formula  space group  method  result
Zr3CuZn2  P4/mmm  AM05  cell volume V 105.1 Å³; number of atoms in the cell 6
tetragonal rutile VO2  -  DFT-PBEsol  unit-cell volume (Z = 2) 58.40 Å³
Zn15Hf16OsO48  R3, no. 146  DFT-HSE06  conventional cell volume (hexagonal axes) 2784 Å³; number of atoms in the cell 240; volume per atom 11.60 Å³
SrZnInAl2  Imm2, no. 44  DFT-PBEsol  cell volume 220.0 Å³; number of formula units Z 2
BiScO3  R3c, no. 161  DFT-PBEsol  unit cell volume (hexagonal axes) 405.4 Å³; number of formula units Z 6
Ta2W2Mo  I4mm  DFT (LDA)  cell volume V 159.9 Å³; number of atoms in the cell 10; volume per atom 15.99 Å³
Zn11Ni9Al2O22(OH)2  C2/m, no. 12  DFT-HSE06  cell volume (Z = 2) 898.6 Å³
TeMoO6  P4/mmm, no. 123  MACE-MPA-0 (machine-learned potential)  unit cell volume (8 atoms) 112.7 Å³; volume per atom 14.08 Å³